rock-salt LaTe in Fm-3m was studied in PET-OMat-S (machine-learned potential), where its unit cell volume equals 272.5 Å³ and its number of atoms in the cell equals 8.
Within BEEF-vdW, Ge2 Hf2 Ir1 in P4/mbm is found to have a unit cell volume of 173.9 Å³, a number of atoms in the cell of 10 and a volume per atom of 17.39 Å³.
Within r2SCAN, Al3 Mo1 V12 in Pmmm is found to have a unit cell volume of 219.8 Å³ and a number of formula units Z of 1.
Within r2SCAN+U, Co1 O2 Zn1 in P3m1 is found to have a unit cell volume of 47.56 Å³, a number of atoms in the cell of 4 and a volume per atom of 11.89 Å³.
BaIr2P2 in I4/mmm was studied in r2SCAN, where its unit cell volume equals 199.6 Å³ and its number of atoms in the cell equals 10.
Ge1 In2 S1 in I4̄2d was studied in HSEsol, where its unit cell volume equals 430.7 Å³ and its number of formula units Z equals 4.
Within MACE-MPA-0 (machine-learned potential), CdZnNCl in R3m is found to have a unit cell volume (hexagonal axes) of 233.4 Å³ and a number of atoms in the cell of 12.
Within PBE, FeCoPd4 in Pnma is found to have a unit cell volume of 341.0 Å³ and a number of formula units Z of 4.
Within LDA, Co2 Ge1 Ni2 Pb1 in P3m1 is found to have a unit cell volume (Z = 1) of 75.19 Å³ and a volume per atom of 12.53 Å³.
Al4 As6 B3 N1 in R3m was studied in PBEsol, where its unit cell volume (hexagonal axes, Z = 3) equals 715.9 Å³.
MgZn2N2 in C2/c was studied in r2SCAN, where its unit cell volume (Z = 4) equals 228.4 Å³.
Ta3Nb5AlGaGe2 in P1 was studied in PBEsol, where its unit cell volume equals 199.9 Å³, its number of atoms in the cell equals 12 and its volume per atom equals 16.66 Å³.
Cu1 Ni1 W2 in P4/mmm was studied in TM, where its unit cell volume (Z = 1) equals 53.42 Å³.
Bi1 Cu1 S2 in Pnma was studied in PET-OMat-S+D3(BJ) (machine-learned potential), where its unit cell volume equals 340.4 Å³ and its number of formula units Z equals 4.
Within PBEsol, Bi1 Br1 O2 Sr1 in P2₁/m is found to have a unit cell volume of 225.6 Å³, a number of formula units Z of 2 and a volume per atom of 22.56 Å³.
Li2FeSe3 in C2/m was studied in PBEsol, where its unit cell volume equals 415.6 Å³, its number of atoms in the cell equals 24 and its volume per atom equals 17.32 Å³.